Ru3B (Cmcm), 99Ru Mössbauer spectrum
functional: DFT (r2SCAN)
mean IS (vs. metallic Ru): -0.16 mm/s